Simulation summary

Compound & Space group & Case & Theory & Remark & Result \\
\hline
C₁₀H₁₂O₁₄Y₂ & P1̄, No. 2 & - & r2SCAN+rVV10 & - & computed direct gap Eg^dir 4.12 eV \\
alpha-germanium & - & substitutional lithium atom, under the most favorable growth conditions for the defect & r2SCAN with HSE06 band edges & further charges may be stable & defect formation energy at the valence band maximum (q = -2) 3.44 eV; defect formation energy at the valence band maximum (q = -3) 3.84 eV \\
Y₂MgPd & P4/mmm, No. 123 & - & r²SCAN & - & real relative permittivity (n² − k²) at 633 nm -2.7; ε″(633 nm) 11 \\
PtCu₃ & Pm3̄m, No. 221 & - & PBEsol + SOC & - & energy below which phonons contribute half of the electrical resistivity at 77 K 13 meV \\